First-principles data

| Compound | Symmetry | Theory | Result |
|---|---|---|---|
| Sr4ZnGa | P-1 | DFT (r2SCAN) | ΔE_hull 41 meV/atom; crystal binding energy relative to isolated atoms 2.11 eV/atom; density of states at the Fermi level 0.66 per eV per atom; Sommerfeld parameter γ from the bare DOS at E_F 9.36 mJ/(mol K²); mass density 3.47 g/cm³ |
| Ag5Si2Te7 | C2 | r2SCAN+rVV10 | ΔE_hull 19 meV/atom; crystal binding energy relative to isolated atoms 3.13 eV/atom; density of states at the Fermi level 0.45 per eV per atom; Sommerfeld parameter γ from the bare DOS at E_F 14.8 mJ/(mol K²); mass density 5.92 g/cm³; formation enthalpy with spin-orbit coupling -0.059 eV/atom |
| GaAlGe | F-43m | DFT (r2SCAN) | ΔE_hull 152 meV/atom; crystal binding energy relative to isolated atoms 3.29 eV/atom; density of states at the Fermi level 0.17 per eV per atom; Sommerfeld parameter γ from the bare DOS at E_F 1.17 mJ/(mol K²); mass density 4.73 g/cm³ |
| CaCu3Mn3RuO12 | R-3 | r2SCAN+U | ΔE_hull 15 meV/atom; density of states at the Fermi level 0.20 per eV per atom; Sommerfeld parameter γ from the bare DOS at E_F 9.2 mJ/(mol K²); mass density 5.88 g/cm³ |
| quaternary Heusler VFeCoAl | F-43m | DFT (r2SCAN) | ΔE_hull 11 meV/atom; crystal binding energy relative to isolated atoms 4.75 eV/atom; density of states at the Fermi level 0.35 per eV per atom; Sommerfeld parameter γ from the bare DOS at E_F 3.28 mJ/(mol K²); mass density 6.80 g/cm³ |
| CsMnTc2O8 | C2/m | DFT (r2SCAN) | ΔE_hull 101 meV/atom; crystal binding energy relative to isolated atoms 5.01 eV/atom; density of states at the Fermi level 0.38 per eV per atom; Sommerfeld parameter γ from the bare DOS at E_F 10.8 mJ/(mol K²); mass density 3.76 g/cm³ |
| Li3Pa3ZrSe8 | R-3m | DFT (r2SCAN) | ΔE_hull 41 meV/atom; crystal binding energy relative to isolated atoms 4.85 eV/atom; density of states at the Fermi level 0.49 per eV per atom; Sommerfeld parameter γ from the bare DOS at E_F 17.2 mJ/(mol K²); mass density 6.46 g/cm³; formation enthalpy with spin-orbit coupling -1.531 eV/atom |
| Ba2SrAlGe2 | Ibam | DFT (r2SCAN) | ΔE_hull 98 meV/atom; crystal binding energy relative to isolated atoms 3.40 eV/atom; density of states at the Fermi level 0.32 per eV per atom; Sommerfeld parameter γ from the bare DOS at E_F 4.50 mJ/(mol K²); mass density 4.45 g/cm³ |